First-principles data

With HSE06, we obtain for Mg4CoCu3 (P4/mmm) a cell volume V (Z = 1) of 126.9 Å³ and a volume per atom of 15.86 Å³. With rigid-ion Morse (force field), we obtain for Al2Si2O7 (C2/c) a cell volume V (Z = 4) of 452.4 Å³. With PBE+D3(BJ), we obtain for HfSSe (P2/m) a unit cell volume (6 atoms) of 137.6 Å³. With PBE, we obtain for Si3CGe2 (Imm2) a volume of the unit cell (Z = 2) of 209.1 Å³. Calculations on PbTi3O7 (P2_1/m) with r2SCANh yield a cell volume V of 265.5 Å³ and a number of formula units Z of 2. Calculations on SrMg2WN4 (I-42m) with r2SCAN yield a unit cell volume of 222.7 Å³, a number of atoms in the cell of 16 and a volume per atom of 13.92 Å³. With r2SCAN+rVV10, we obtain for Nb3TeIBr3Cl3 (Cm) a unit-cell volume (Z = 2) of 594.7 Å³. With PBEsol, we obtain for In2B (P-1) a conventional cell volume of 1516 Å³ and a number of formula units Z of 24. Calculations on CsCu3S4 (P6/mmm) with r2SCAN+rVV10 yield a unit-cell volume (Z = 1) of 192.2 Å³. With PBE+D3(BJ), we obtain for Hf2CS2 (I4/mmm) a conventional cell volume of 197.0 Å³ and a number of atoms in the cell of 10. Calculations on Ag (Fm-3m) with PBE yield a unit cell volume (4 atoms) of 71.85 Å³. Calculations on PbHg3Te4 (I-42m) with HSE06 yield a volume of the unit cell (Z = 2) of 616.0 Å³. With vdW-DF-cx, we obtain for Tl2SbF5 (I4mm) a volume of the unit cell of 320.8 Å³ and a number of atoms in the cell of 16. With r2SCAN+rVV10, we obtain for Zn2BeSe3 (Cc) a volume of the conventional unit cell (Z = 4) of 492.7 Å³. With r2SCAN+rVV10, we obtain for tetragonal LaBiOS2 a cell volume of 227.1 Å³ and a number of formula units Z of 2. Calculations on V5W16MoSnSb (I4mm) with r2SCAN yield a volume of the unit cell (Z = 2) of 769.0 Å³. Calculations on VNbWC3 (I4mm) with r2SCAN yield a cell volume V of 123.6 Å³ and a number of formula units Z of 2. With r2SCAN, we obtain for Na2BN (Imm2) a unit cell volume (8 atoms) of 146.0 Å³. With optB86b-vdW, we obtain for YTiGe3 (P63/mmc) a volume of the conventional unit cell (Z = 2) of 191.4 Å³. With r2SCAN+rVV10, we obtain for LiOsWO6 (R3) a unit cell volume (hexagonal axes) of 294.6 Å³ and a number of atoms in the cell of 27. With PBE, we obtain for BaCuFeF7 (Imma) a unit cell volume of 657.2 Å³ and a number of formula units Z of 4. With HSE06+D3, we obtain for YbCd6 (I23) a volume of the conventional unit cell (Z = 24) of 3647 Å³. Calculations on Mg5SeS4 (C2/m) with r2SCAN yield a unit cell volume (20 atoms) of 363.6 Å³. With r2SCAN, we obtain for CaCuPu2O8 (Cmmm) a unit cell volume of 315.1 Å³ and a number of formula units Z of 2.